First-principles data

r2SCAN+U run on LiCaFeF6 [P312] finished: unit-cell volume = 111.1 Å³, number of atoms in the cell = 9, volume per atom = 12.34 Å³
HSE06 run on monoclinic Y2WO6 finished: unit cell volume = 445.3 Å³, number of atoms in the cell = 36
r2SCAN run on Ca3PbGe2O8 [C2, no. 5] finished: cell volume V (28 atoms) = 405.6 Å³
r2SCAN+rVV10 run on ZnBe2Te3 [Imm2, no. 44] finished: unit cell volume = 290.2 Å³, number of formula units Z = 2
PBEsol run on Sr2TiMnSe6 [P-3m1] finished: volume of the conventional unit cell (10 atoms) = 232.5 Å³
sX-LDA run on CsO4I [I41/amd, no. 141] finished: volume of the unit cell = 475.7 Å³, number of atoms in the cell = 24
r2SCAN run on MgAg6Al3 [P21/m] finished: cell volume (Z = 2) = 333.6 Å³
r2SCAN+rVV10 run on BiCuVO6 [P21/m, no. 11] finished: conventional cell volume = 265.5 Å³, number of atoms in the cell = 18
HSE12s+SOC run on Zr3AgAl3Si2 [P-62m, no. 189] finished: volume of the conventional unit cell = 155.3 Å³, number of formula units Z = 1
r2SCAN+rVV10 run on Ra2MgCl6 [P21/c, no. 14] finished: conventional cell volume (18 atoms) = 513.0 Å³
PBEsol+D3(BJ) run on Cu2Ga2S3Te [C2, no. 5] finished: volume of the unit cell = 317.0 Å³, number of formula units Z = 2, volume per atom = 19.81 Å³
r2SCAN run on ordered Sn0.5Si0.5O2 [Pmn21, no. 31] finished: unit cell volume = 118.7 Å³, number of atoms in the cell = 12, volume per atom = 9.890 Å³
r2SCAN run on Zr2CSb2 [P-3m1, no. 164] finished: unit cell volume = 110.3 Å³, number of atoms in the cell = 5, volume per atom = 22.06 Å³
r2SCAN run on TaNi6Ga [P-6m2, no. 187] finished: unit cell volume = 92.24 Å³, number of atoms in the cell = 8, volume per atom = 11.53 Å³
HSE06 run on chalcopyrite AgAlTe2 finished: unit cell volume = 492.6 Å³, number of atoms in the cell = 16
rVV10 run on NaCrSi2O6 [C2/c, no. 15] finished: cell volume V (40 atoms) = 431.2 Å³